At the PW91 level, zincblende hafnium carbide (F-43m) shows a volume of the unit cell (8 atoms) of 129.5 Å³. At the SG4 level, GaVO2 (R-3m) shows a volume of the unit cell (hexagonal axes, 12 atoms) of 128.5 Å³. At the PET-MAD-S 1.6 (machine-learned potential) level, GaMgSrGe2 (I-4m2) shows a volume of the unit cell of 223.9 Å³ and a number of atoms in the cell of 10. According to GGA-PBEsol, ordered AlP0.5As0.5 (R3m) has a volume of the unit cell (hexagonal axes, 12 atoms) of 259.9 Å³. At the r²SCAN level, Sc3SbS (C2/c) shows a volume of the unit cell of 874.0 Å³, a number of formula units Z of 8 and a volume per atom of 21.85 Å³. According to HSE, BeB2O4 (P-1) has a volume of the unit cell (Z = 6) of 296.1 Å³. According to r2SCAN+U, BiVO5P (P-1) has a volume of the unit cell (16 atoms) of 206.1 Å³. According to r²SCAN, Ru4FeMnTi2 (I4/mmm) has a volume of the unit cell of 220.9 Å³, a number of formula units Z of 2 and a volume per atom of 13.80 Å³.